DFT results

We ran DFT (PBEsol) on HgAgTlTeSe (Pnma, No. 62) and found that its volume of the unit cell is 554.2 Å³ and its number of atoms in the cell is 20.
We ran PET-OMAD-S (machine-learned potential) on ordered K0.5Li0.5CuTe (P-3m1, No. 164) and found that its volume of the unit cell is 135.1 Å³ and its number of atoms in the cell is 6.
We ran DFT (PBEsol) on W2NbRu2Cu (P4mm) and found that its volume of the unit cell (6 atoms) is 87.34 Å³ and its volume per atom is 14.56 Å³.
When K2LiAlH3F3 (R3m) is calculated with r2SCAN+rVV10, the volume of the unit cell (hexagonal axes, 30 atoms) is 352.8 Å³.
We ran DFT (PBEsol) on rock-salt NbC (Fm-3m, No. 225) and found that its volume of the unit cell (Z = 4) is 88.01 Å³.
When AlIn5As3Sb3 (P3m1, No. 156) is calculated with DFT-LDA, the volume of the unit cell (12 atoms) is 356.8 Å³.
We ran HSE06 hybrid DFT on Cs2K4I5Br (Amm2) and found that its volume of the unit cell (Z = 2) is 1195 Å³.
We ran DFT (PBEsol) on ordered Cd0.6Zn0.4Se0.2Te0.8 (Cm, No. 8) and found that its volume of the unit cell is 609.0 Å³ and its number of atoms in the cell is 20.